DFT results

strained cells' levels (r2SCAN, without spin-orbit coupling) run on Mg2HgTe3 [I-4m2], temperature: 900, bands: hse06, carriers: holes, doping: 19 finished: DP constant for holes = 2.0 eV
strained cells' levels (r2SCAN, without spin-orbit coupling) run on ZrSnTe4 [Cmc2_1, no. 36] finished: DP constant for holes = 1.1 eV